Simulation summary

r²SCAN+rVV10 run on Cu2Sn2O5 in P-1 finished: heat of formation = -1.31 eV/atom
r²SCAN+rVV10 run on potassium europium cadmium antimonide KEu2Cd2Sb3 in Pnma, no. 62, 121Sb nuclear gamma resonance (NGR) spectrum finished: mean isomer shift δ with respect to InSb = 0.96 mm/s
DFT-HSE06 run on zinc lead titanium nitride ZnPbTi4N2 in P-6m2, no. 187, neutral Ti monovacancy (site 1 of 2), 32-atom cell finished: N(E) within ~0.4 eV of EF = 0.440 states/eV per atom
r²SCAN+rVV10 run on rubidium potassium lead chloride RbK2PbCl5 in Immm, no. 71 finished: density of states effective mass for electrons = 2.3 m₀, NC (300 K) = 8.8e+19 cm⁻³, E_CB2 − E_CB1 = 0.56 eV, hole eff. mass = 0.63 m₀, hole density-of-states effective mass = 2.4 m₀, 300 K effective density of valence-band states NV = 9.3e+19 cm⁻³